Calculated properties

When ThTe4 (space group P4/mcc) is calculated with rev-vdW-DF2, the enthalpy of formation is -0.7 eV/atom. When AuNi2Si (space group Fm-3m) is calculated with r2SCAN, the enthalpy of formation is -0.1 eV/atom. We ran PBEsol on TlBi2 (space group Cmmm) and found that its enthalpy of formation is 0.0 eV/atom. When ZrSiSe (space group P4/nmm) is calculated with PET-OMAD-S (machine-learned potential), the enthalpy of formation is -1.2 eV/atom.